At the r2SCAN+rVV10 level, tetragonal Li₂HfZrSb₂ (lithium hafnium zirconium antimonide) (No. 115) shows a unit-cell volume of 140.4 Å³ and a number of formula units Z of 1.
At the PET-OMat-S (machine-learned potential) level, rhombohedral Zn₄Sn₃S₃Se₄ (No. 160) (remark: doubtful: it relaxed to a cell whose proportions differ from the given one's by over 8%) shows a cell volume V (hexagonal axes, 42 atoms) of 1171 Å³ and a volume per atom of 27.88 Å³.
According to PBE, NiB (Pm-3m) has a conventional cell volume of 15.94 Å³ and a number of formula units Z of 1.
At the HISS+SOC level, rhombohedral intermetallic LiCaRuGa₃ (No. 160) shows a volume of the unit cell (hexagonal axes, 18 atoms) of 313.6 Å³ and a volume per atom of 17.42 Å³.
At the HISS+SOC level, tetragonal intermetallic MgPt₂Cd (No. 139) shows a unit-cell volume of 129.3 Å³ and a number of formula units Z of 2.
According to PBE, orthorhombic ZrFeP (zirconium iron phosphide) (No. 62) has a unit cell volume of 167.8 Å³ and a number of formula units Z of 4.
According to r²SCAN, tetragonal Ca₂YSnO (calcium yttrium tin oxide) (No. 123) has a cell volume (5 atoms) of 109.4 Å³ and a volume per atom of 21.88 Å³.
According to r2SCAN+U, triclinic Pb₂CuP₂O₈ (No. 2) has a unit-cell volume of 192.7 Å³ and a number of formula units Z of 1.